{"formula": "In2Ga6AsPBi6", "sg": "Imm2", "xc": "r2SCAN", "cell volume V [Å³]": 980.6, "number of formula units Z": 2}
{"formula": "CaY2AgAu2Al3", "sg": "Amm2", "xc": "r2SCAN", "volume of the conventional unit cell [Å³]": 379.1, "number of formula units Z": 2}